Compound & Space group & Theory & Volume of the conventional unit cell (36 atoms) [Å³] \\
\hline
Au2ThF6 & Ibam & r²SCAN+rVV10 & 659.2 \\